ordered Hg$_{0.125}$Cd$_{0.875}$Te in F$\bar{4}$3m, No. 216, Hg vacancy, at the chemical potential limit most favorable to the defect
functional: r2SCAN+rVV10 with HSE06 band edges
remark: further charges may be stable
formation energy at the VBM for charge state +2: 1.86 eV
formation energy at the VBM for charge state 0: 1.90 eV
formation energy at the VBM for charge state -2: 2.45 eV

AgHg$_{2}$BS$_{4}$ in Pmn2$_{1}$, No. 31, Ag antisite on the Hg site, at the chemical potential limit most favorable to the defect
functional: r2SCAN with HSE06 band edges
formation energy at the VBM for charge state +3: 0.83 eV
formation energy at the VBM for charge state +2: 0.42 eV
formation energy at the VBM for charge state +1: 0.23 eV
formation energy at the VBM for charge state 0: 0.90 eV
formation energy at the VBM for charge state -1: 0.97 eV

Ba2Y(CO3)2F3 in Pbcn, Cl on O's site, site 8d at 0.09 0.48 0.89, in the growth that favours it most
functional: r2SCAN with HSE06 band edges
remark: further charges may be stable
formation energy at the VBM for charge state +1: -0.15 eV
formation energy at the VBM for charge state 0: 3.88 eV
formation energy at the VBM for charge state -1: 7.84 eV

Ag$_{2}$SnGeS$_{4}$ in Pmn2$_{1}$, No. 31, In incorporated on the Sn sublattice, at the chemical potential limit most favorable to the defect
functional: r2SCAN with HSE06 band edges
formation energy at the VBM for charge state +1: 0.33 eV
formation energy at the VBM for charge state 0: 1.06 eV
formation energy at the VBM for charge state -1: 2.00 eV

AgCuO$_{2}$ in C2/m, No. 12, Cu vacancy, equilibrated with the crystal's decomposition phases
functional: r2SCAN with HSE06 band edges
formation energy at the VBM for charge state +1: 2.81 eV
formation energy at the VBM for charge state -1: 3.63 eV
formation energy at the VBM for charge state -3: 5.45 eV

Ba$_{2}$OTe in P4/nmm, No. 129, N incorporated on the Te sublattice, at the chemical potential limit most favorable to the defect
functional: r2SCAN+rVV10 with HSE06 band edges
formation energy at the VBM for charge state +1: 1.45 eV
formation energy at the VBM for charge state 0: 2.34 eV
formation energy at the VBM for charge state -1: 4.21 eV

CsTa3O6(SeO3)2 in No. 164, V_Cs defect, under the most favorable growth conditions for the defect
functional: r2SCAN with HSE06 band edges
remark: further charges may be stable
formation energy at the VBM for charge state -1: 3.12 eV

Ca$_{3}$MgO$_{4}$ in Cmmm, No. 65, Tb incorporated on the Ca sublattice, Wyckoff 4f, x = 0.25, y = 0.25, z = 0.5, most favourable chemical potentials for this defect
functional: r2SCAN with HSE06 band edges
remark: further charges may be stable
formation energy at the VBM for charge state +1: -4.24 eV
formation energy at the VBM for charge state -1: 6.62 eV

calcium gallate in P2$_{1}$/c, No. 14, Li incorporated on the Ca sublattice, 4e site at (0.46, 0.24, 0.15), most favorable growth conditions for the defect
functional: r2SCAN with HSE06 band edges
formation energy at the VBM for charge state +3: 1.26 eV
formation energy at the VBM for charge state +2: 1.43 eV
formation energy at the VBM for charge state 0: 2.80 eV
formation energy at the VBM for charge state -1: 4.05 eV

strontium metavanadate in C2/m, No. 12, Sr vacancy, at the chemical potential limit most favorable to the defect
functional: r2SCAN with HSE06 band edges
remark: The perfect crystal gains by a distortion that a defect or a carrier set off in another calculation, so it is probably unstable at 0 K, and these numbers are for the undistorted form
formation energy at the VBM for charge state +4: -2.52 eV
formation energy at the VBM for charge state +3: -2.02 eV
formation energy at the VBM for charge state +2: -0.64 eV
formation energy at the VBM for charge state +1: 1.16 eV
formation energy at the VBM for charge state 0: 2.62 eV
formation energy at the VBM for charge state -2: 5.42 eV

Ga27As26N in P1, As on Ga's site, site 1a at 0.26 0.52 0.93, in the growth that favours it most
functional: r2SCAN with HSE06 band edges
remark: further charges may be stable
formation energy at the VBM for charge state +2: 1.66 eV
formation energy at the VBM for charge state +1: 2.10 eV
formation energy at the VBM for charge state 0: 2.93 eV

In$_{2}$SnO$_{5}$ in Cmcm, No. 63, Fe incorporated on the Sn sublattice, at the chemical potential limit most favorable to the defect
functional: r2SCAN with HSE06 band edges
remark: further charges may be stable
formation energy at the VBM for charge state 0: 1.06 eV
formation energy at the VBM for charge state -1: 3.22 eV

NaLaGa$_{4}$S$_{8}$ in Fddd, No. 70, S vacancy, Wyck. 32h, x/a = 0.0, y/b = 0.0, z/c = 0.58, allowed chemical potentials that minimize the defect's E$_{f}$
functional: r2SCAN with HSE06 band edges
remark: further charges may be stable
formation energy at the VBM for charge state +2: -1.61 eV
formation energy at the VBM for charge state +1: 0.47 eV
formation energy at the VBM for charge state 0: 1.79 eV
formation energy at the VBM for charge state -1: 4.69 eV
formation energy at the VBM for charge state -2: 7.68 eV

Pb5O4(SO4) in P21/c, Li on Pb's site, site 4e at 0.38 0.06 0.62, in the growth that favours it most
functional: r2SCAN with HSE06 band edges
remark: further charges may be stable
formation energy at the VBM for charge state +1: 1.83 eV
formation energy at the VBM for charge state 0: 1.66 eV
formation energy at the VBM for charge state -1: 2.39 eV

strontium germanate in P$\bar{1}$, No. 2, C incorporated on the O sublattice, 2i site at (0.31, 0.63, 0.67), under the growth conditions most favorable for the defect
functional: r2SCAN with HSE06 band edges
remark: further charges may be stable
formation energy at the VBM for charge state -2: 10.94 eV

lanthanum copper oxyselenide in P4/nmm, No. 129, F incorporated on the O sublattice, at the chemical potential limit most favorable to the defect
functional: r2SCAN with HSE06 band edges
remark: further charges may be stable
formation energy at the VBM for charge state +1: -0.58 eV
formation energy at the VBM for charge state 0: 2.11 eV

hexagonal Y2O2S in P-3m1, interstitial S, in the growth that favours it most
functional: r2SCAN with HSE06 band edges
remark: further charges may be stable
formation energy at the VBM for charge state 0: 3.44 eV

geikielite (magnesium titanate), interstitial O, at the chemical potential limit most favorable to the defect
functional: r2SCAN with HSE06 band edges
remark: further charges may be stable
formation energy at the VBM for charge state -2: 10.05 eV

MgZrIrIn in F$\bar{4}$3m, No. 216, Sn incorporated on the In sublattice, at the chemical potential limit most favorable to the defect
functional: r2SCAN with HSE06 band edges
formation energy at the VBM for charge state +1: -0.21 eV
formation energy at the VBM for charge state 0: 0.88 eV

GaAl3N4 in P-43m, Si on Al's site, in the growth that favours it most
functional: r2SCAN with HSE06 band edges
formation energy at the VBM for charge state +1: -2.81 eV
formation energy at the VBM for charge state 0: 1.73 eV

MgZnSeS in P3m1, Al on Zn's site, in the growth that favours it most
functional: r2SCAN with HSE06 band edges
formation energy at the VBM for charge state +1: -2.08 eV
formation energy at the VBM for charge state 0: 0.73 eV

Sr$_{2}$AlGeP in P2$_{1}$/m, No. 11, C incorporated on the P sublattice, at the chemical potential limit most favorable to the defect
functional: r2SCAN+rVV10 with HSE06 band edges
formation energy at the VBM for charge state +1: 2.48 eV
formation energy at the VBM for charge state 0: 1.72 eV
formation energy at the VBM for charge state -1: 2.00 eV

SbAs3Se6 in P21/m, Se vacancy, site 2e at 0.98 0.25 0.63, in the growth that favours it most
functional: r2SCAN+rVV10 with HSE06 band edges
remark: further charges may be stable
formation energy at the VBM for charge state +2: 0.21 eV
formation energy at the VBM for charge state +1: 0.95 eV
formation energy at the VBM for charge state 0: 1.28 eV

tetragonal scheelite lutetium niobate, N incorporated on the O sublattice, at the chemical potential limit most favorable to the defect
functional: r2SCAN with HSE06 band edges
remark: further charges may be stable
formation energy at the VBM for charge state +3: -2.13 eV
formation energy at the VBM for charge state +2: -1.10 eV
formation energy at the VBM for charge state +1: 0.87 eV
formation energy at the VBM for charge state 0: 2.74 eV
formation energy at the VBM for charge state -1: 4.58 eV